{"formula": "Sn2Si3", "sg": "Imm2, no. 44", "case": "under 4.5 GPa", "xc": "PET-OMAD-S (machine-learned potential)", "lowest optical phonon frequency at Γ (imaginary shown as negative) [cm-1]": 27.69}
{"formula": "Mg2FeRuGe2", "sg": "Ibam", "xc": "DFT-r2SCAN", "incompressibility [GPa]": 96}
{"formula": "SrAg2GaSi", "sg": "I4mm, no. 107", "xc": "vdW-DF-cx", "volume per atom [Å3/atom]": 20.7}
{"formula": "C16H32CoN2O16P4", "sg": "P-1, no. 2", "xc": "r2SCAN+rVV10", "principal component of the electric field gradient at the nitrogen site [×10²¹ V/m²]": 2.58, "nitrogen electric field gradient (EFG) asymmetry parameter": 0.03, "absolute value of the nuclear quadrupole coupling constant of nitrogen [MHz]": 1.27, "maximum nitrogen nuclear quadrupole resonance (NQR) frequency [MHz]": 0.963, "principal component of the electric field gradient at the cobalt site [×10²¹ V/m²]": 10.2, "cobalt electric field gradient (EFG) asymmetry parameter": 0.51}
{"formula": "CsSrBrCl2", "sg": "P4/mmm, no. 123", "xc": "r2SCAN+rVV10", "minimum strontium–chlorine bond distance d_min [Å]": 2.81, "minimum strontium–bromine bond distance d_min [Å]": 2.97, "minimum cesium–bromine bond distance d_min [Å]": 3.97}
{"formula": "Zr3Re3OsBe2", "sg": "P4322, no. 95", "xc": "DFT-r2SCAN", "ΔEf [eV atom⁻¹]": -0.36}
{"formula": "La3ONSe2", "sg": "C2/m, no. 12", "xc": "DFT-r2SCAN", "static εr": 19.6}
{"formula": "SrCa3Sn2", "sg": "Pmc21, no. 26", "xc": "r2SCAN shifted to the HSE06 gap", "na(589 nm)": 3.38, "refractive index nb at 589 nm": 4.78, "c-axis refractive index at 589 nm": 4.05}
{"formula": "R-3m Sr3P2O8(01-12) covered by Fm-3m YSb(100)", "xc": "r2SCAN+rVV10", "remark": "this method failed a lab check: work of separation", "ideal work of separation [J m⁻²]": 0.73}
{"formula": "monoclinic hafnium oxide", "case": "interstitial Li atom", "xc": "DFT-r2SCAN", "metastable transition level ε(+/0) measured from the VBM [eV]": 4.58}
{"formula": "Sc3NiPt2In3", "sg": "P-62m", "xc": "PBEsol with spin–orbit coupling", "rms Fermi velocity √⟨v_F²⟩ [×10⁶ m/s]": 0.35, "logarithmic average phonon frequency ω_log [meV]": 12, "ħω̄_2 [meV]": 17, "λ⟨ω²⟩ [meV²]": 140, "phonon energy at which the cumulative electron-phonon coupling λ(ω) reaches half its total [meV]": 13, "phonon cutoff energy [meV]": 31}
{"formula": "Cs3Ca2Br7", "sg": "I4/mmm, no. 139", "xc": "r2SCAN+rVV10", "electron effective mass [m_e]": 0.40}